Calculated properties

AuGe2S2 in No. 12 by r2SCAN+rVV10 => maximum ρλ over the transport axes 161 ×10⁻¹⁶ Ω m²
YSc4In5 in No. 123 by r²SCAN => maximum ρλ over the transport axes 28.0 ×10⁻¹⁶ Ω m²
Ta2NiSi2 in No. 12 by r²SCAN => maximum ρλ over the transport axes 53.9 ×10⁻¹⁶ Ω m²
Hf2Mn2Ga in No. 127 by r²SCAN => maximum ρλ over the transport axes 19.6 ×10⁻¹⁶ Ω m², spin polarization of the current 50 %